Calculated properties

2H-MoTe2 (P63/mmc), holes
functional: PBEsol on HSE06 bands + SOC
charge-carrier drift mobility μ at a temperature of 300 K: 110 cm²/(V s)
weighted carrier mobility at room temperature: 270 cm²/(V s)
diffusivity D (T = 300 K): 2.8 cm²/s
carrier momentum relaxation time τm at room temperature: 59 fs
percent of resistivity from LA and TA phonons (rounded to the nearest 5%): 15
300 K effective mass for conductivity calculations: 0.96 m₀

trigonal InSiTe₃ (P-31m), free carriers (electrons)
functional: PBEsol on HSE06 bands + SOC
charge-carrier drift mobility μ at a temperature of 300 K: 120 cm²/(V s)
weighted carrier mobility at room temperature: 120 cm²/(V s)
diffusivity D (T = 300 K): 3.1 cm²/s
carrier momentum relaxation time τm at room temperature: 25 fs
percent of resistivity from LA and TA phonons (rounded to the nearest 5%): 10
300 K effective mass for conductivity calculations: 0.38 m₀

chalcopyrite copper gallium sulfide, free carriers (electrons)
functional: PBEsol on HSE06 bands
charge-carrier drift mobility μ at a temperature of 300 K: 890 cm²/(V s)
weighted carrier mobility at room temperature: 78 cm²/(V s)
diffusivity D (T = 300 K): 23 cm²/s
carrier momentum relaxation time τm at room temperature: 110 fs
percent of resistivity from LA and TA phonons (rounded to the nearest 5%): 0.00
300 K effective mass for conductivity calculations: 0.21 m₀